DFT results

Crystal	Space group	Method	Mean Ir-site bond distance (CN = 8) [Å]
Hf2Ir3Ni4	C2/m	PBEsol	2.525